Calculated properties

[SevenNet-l3i5 (machine-learned potential)] ThNiPb(1 1 0) surface [F-43m], 9.3-Å-thick slab: E_surf = 1.01 J/m^2
[r2SCAN] Sc2Ir4PtAlB2 [P4/mbm]: atomic volume = 13.4 Å^3/atom
[r2SCAN-L] SnCd3SeTe3 [Amm2], +3% shear deformation between [100] and [010]: calculated VBM–CBM gap = 0.18 eV
[r2SCAN] Sr3CuIrO6 [C2/c], at 600 K: lattice contribution to the thermal conductivity = 2.5 W m-1 K-1, isotopically pure lattice thermal conductivity = 2.5 W m-1 K-1, lattice thermal conductivity at a grain size of 100 nm = 2.1 W m-1 K-1, lattice thermal diffusivity α_L = 0.88 mm²/s, isochoric volumetric heat capacity = 2.85 MJ/(m³ K), heat-capacity-weighted anharmonic linewidth-to-frequency ratio in percent = 4.2
[r2SCAN+rVV10] Fm-3m NaCl(100) on P-43m Cu3VSe4(100): shortest interatomic distance across the interface = 2.43 angstrom
[r2SCAN] LiRaPO4 [P31c]: distance to the convex hull = 0.0 meV/atom, cohesive energy per atom = 5.43 eV/atom, theoretical density = 5.28 g cm⁻³, formation energy with SOC = -2.890 eV/atom
[PET-OMat-S (machine-learned potential)] B7N4P3 [I-4m2]: wavenumber of the lowest-lying optical phonon at the Brillouin zone centre (negative if imaginary) = 182.4 cm^-1, κ_l,avg (300 K) = 91.54 W m-1 K-1, 300 K lattice thermal conductivity (LTC) transverse to the c axis = 112.3 W m-1 K-1, direction-averaged lattice contribution to the thermal conductivity at room temperature with every element isotopically pure = 98.69 W m-1 K-1
[r2SCAN+rVV10] amorphous 69.5SiO2·19.8Al2O3·10.8TiO2 (remark: a learned potential made the glass; this method failed its lab check; its conductivities tend to be low): thermal conductivity (Allen-Feldman, 300 K) = 0.926 W m-1 K-1, thermal diffusivity κ/(ρc) at room temperature = 0.496 mm²/s
[r2SCAN+U] orthorhombic perovskite iron(II) titanate: density of states effective mass for electrons = 3.3 mₑ, effective density of states in the conduction band at room temperature = 1.5e+20 cm^-3, gap to the next-higher conduction band in the same spin channel = 0.00 eV, hole effective mass = 36 mₑ, density-of-states mass m_d* for holes = 24 mₑ, effective valence band density of states (300 K) = 3e+21 cm^-3
[r2SCAN] Nb2Cr3Si [P63/mmc]: C11 = 412 GPa, C12 = 166 GPa, C13 = 141 GPa, C33 = 435 GPa, C44 = 123 GPa
[r2SCAN] La5Pb3C [P63/mcm]: theoretical density = 7.86 g cm⁻³, E_compound − E_competing phases = 37 meV/atom, cohesive energy per atom = 4.67 eV/atom, density of states at the Fermi energy = 0.74 per eV per atom
[r2SCAN] Zr2Ta3Ir [P63/mmc]: density of states at the Fermi level = 0.58 per eV per atom
[r2SCAN shifted to the HSE06 gap] BaSm2Ti3O10 [Cmcm] (remark: 4f levels left out): direct optical absorption onset E_onset at 1 μm⁻¹ = 4.24 eV, calculated absorption onset energy minus bandgap = 0.70 eV, direct optical absorption onset E_onset at 10 μm⁻¹ = 4.92 eV, direct absorption coefficient at 589 nm = 0.00 per μm, theoretical maximum power conversion efficiency of a 0.5 μm thick solar cell from direct absorption = 0.1 %
[r2SCAN] Li2PtAl2 [R-3m]: mean atoms-in-molecules (AIM) basin volume for Li = 3.4 Å3, mean atoms-in-molecules (AIM) basin volume for Pt = 40.0 Å3, mean atoms-in-molecules (AIM) basin volume for Al = 12.4 Å3
[r2SCAN with HSE06 band edges] CaCN2 [R-3m], Mn on Ca's site: E(+2/+1) - E_VBM = 0.48 eV, E_CBM - E(+2/+1) = 4.34 eV, E(+1/0) - E_VBM = 1.13 eV, E_CBM - E(+1/0) = 3.68 eV
[r2SCAN] EuYIn2 [P4/mmm]: main component V_zz of the EFG tensor at Eu = -3.88 ×10²¹ V/m², EFG asymmetry parameter η at the Eu site = 0.21, absolute value of eQV_zz/h at the europium nucleus = 84.7 MHz, highest-frequency Eu NQR line = 25.2 MHz, main component V_zz of the EFG tensor at Y = 2.73 ×10²¹ V/m², EFG asymmetry parameter η at the Y site = 0.23
[r2SCAN] diamond cubic silicon, carbon–nitrogen defect pair (C_i–N_i) (remark: at or just beyond a band edge in HSE06): E(+1/0) - E_VBM = -0.19 eV
[HSE06 with spin–orbit coupling] BPSe4 [I-4], hole-type charge carriers: Seebeck coefficient S at room temperature and doping concentration 1e+18 cm⁻³ = 405 uV/K, Seebeck coefficient S at room temperature and doping concentration 1e+19 cm⁻³ = 214 uV/K, Seebeck coefficient S at room temperature and doping concentration 1e+20 cm⁻³ = 73 uV/K, Seebeck coefficient S at room temperature and doping concentration 1e+21 cm⁻³ = 55 uV/K
[r2SCAN] Y4HfP5 [I4/mmm] (remark: metallic, and in good metals electrons carry most of the heat): bulk modulus divided by modulus of rigidity = 1.40, speed of sound (longitudinal) = 6.08 km s⁻¹, v_t = 3.68 km s⁻¹, Debye velocity = 4.06 km s⁻¹, T_D = 434 K, theoretical minimum κ_L = 0.96 W m-1 K-1
[PBEsol+DMFT] Ca2NiWO6 [P21/c], (010) surface, 8.3 Å film: maximum PM-phase persistent d-shell moment = 1.867 μB, instantaneous d-shell moment (maximum over sites) = 1.910 μB
[HSE06] rocksalt holmium arsenide, hole-type charge carriers: Seebeck coefficient S at T = 900 K and doping concentration 1e+18 cm⁻³ = -14 uV/K, Seebeck coefficient S at T = 900 K and doping concentration 1e+19 cm⁻³ = -13 uV/K, Seebeck coefficient S at T = 900 K and doping concentration 1e+20 cm⁻³ = -9 uV/K, Seebeck coefficient S at T = 900 K and doping concentration 1e+21 cm⁻³ = 32 uV/K
[r2SCAN+rVV10] Mo5O14Cl2 [Cm]: E_compound − E_competing phases = 28 meV/atom
[HSE06] lead zirconate [R-3c]: calculated VBM–CBM gap = 3.78 eV
[rSCAN] LaCo2Al [R-3m]: DOS within ~0.2 eV of E_F = 0.657 states/eV per atom, average Fermi velocity = 3.612 10⁵ m/s, spin polarization near the Fermi level = -9.33 %, largest atomic spin magnetic moment = 1.581 μB